Calculated properties

| Compound | Space group | Case | Theory | Result |
|---|---|---|---|---|
| Tm(HCO₂)₃ | R3m, no. 160 | - | r2SCAN shifted to the HSE06 gap | static index of refraction (electronic only) 1.71; optical dielectric constant 2.94; 589 nm refractive index 1.73; optical birefringence (λ → ∞) 0.024; birefringence at 589 nm 0.029; Abbe number 55 |
| SrCuInSe₃ | P2₁/m, no. 11 | - | r2SCAN+rVV10 | electron effective mass m* 0.20 mₑ |
| BSi₂P | I4̄2d, no. 122 | - | DFT-PBEsol | K0 124 GPa |
| Ba₃V₂O₃S₄ | P6₃, no. 173 | - | DFT (r2SCAN) | coefficient of thermal expansion (CTE) in the a direction at 300 K 16.1 ppm/K; axial thermal expansivity (1/b)(db/dT) at 300 K 16.1 ppm/K; c-axis CTE at 300 K 12.0 ppm/K |
| ramsayite (Na₂Ti₂Si₂O₉) | - | - | DFT (r2SCAN) | energy separation between the two highest valence bands 0.00 eV |
| RaCmF5 | C2/c | - | r2SCAN shifted to the HSE06 gap | photon energy at which the direct absorption coefficient reaches 1 μm⁻¹ 7.10 eV; calculated onset–gap separation (E_onset − E_gap) 0.18 eV; photon energy at which the direct absorption coefficient reaches 10 μm⁻¹ 8.48 eV; α_dir(589 nm) 0.00 per μm; maximum theoretical PV efficiency for a 0.5-micrometer-thick absorber (direct absorption only) 0.0 % |
| K₂PuBr₆ | C2/m, no. 12 | - | r2SCAN+U | mean atoms-in-molecules (AIM) charge on K 0.88 e; mean atoms-in-molecules (AIM) charge on Pu 2.09 e; mean atoms-in-molecules (AIM) charge on Br -0.64 e |
| VW3 | Fm-3m | (111) surface, ending in half a plane of V over W | DFT (r2SCAN) | surface energy 3.80 J/m2 |
| NaTlF4 | P3121 | - | DFT (r2SCAN) | highest infrared-active longitudinal optical mode frequency 467 cm⁻¹ |
| Sc₄FeCu₃ | P4/mmm, no. 123 | - | DFT (r2SCAN) | Sc 3d orbital occupancy per atom 2.0; Sc 3d-band center vs. EF (occupied states) -1.77 eV; Fe 3d orbital occupancy per atom 6.8; Fe 3d-band center vs. EF (occupied states) -1.94 eV; Cu 3d orbital occupancy per atom 9.7; Cu 3d-band center vs. EF (occupied states) -3.35 eV |
| Ta₃SiS₆ | P6₃/mcm, no. 193 | - | DFT (r2SCAN) | absorptive part of the interband relative permittivity at 0.5 eV 18; absorptive part of the interband relative permittivity at 0.75 eV 5.7; absorptive part of the interband relative permittivity at 1 eV 2.7; absorptive part of the interband relative permittivity at 1.25 eV 0.35; absorptive part of the interband relative permittivity at 1.5 eV 0.14; absorptive part of the interband relative permittivity at 2 eV 5.4 |
| La₄Ag₃Zn | P4/mmm, no. 123 | - | DFT (r2SCAN) | minimum La–Zn interatomic distance 3.24 Å; minimum La–Ag interatomic distance 3.30 Å |